DFT results

Al2GaBN4 (Imm2) was studied in PBEsol, where its electron effective mass m* equals 0.30 m_0. ZnRh2Ca2 (Immm) was studied in r2SCAN, where its spectral width of the hyperbolic regime equals 0.00 eV and its absorptive part ε_2 of the interband dielectric function averaged from 800 to 2500 nm equals 23. Ni15Ir8B6 (Fm-3m) was studied in r2SCAN, where its density equals 13.07 g cm⁻³, its formation energy ΔE_cp relative to the most competing phases equals 67 meV/atom, its cohesive energy (E_coh) equals 5.77 eV per atom and its electronic density of states at the Fermi level N(E_F) equals 0.72 per eV per atom. Within r2SCAN+rVV10, NbTaCu6Te8 (P-4m2) is found to have a m_e* (DOS) of 1.2 m_0, an electron effective density of states (Nc) at 300 K of 3.2e+19 per cm³, a gap to the next-higher conduction band of 0.07 eV, a valence-band hole effective mass of 0.56 m_0, a hole DOS effective mass of 1.2 m_0 and a valence-band effective DOS at 300 K of 3.2e+19 per cm³.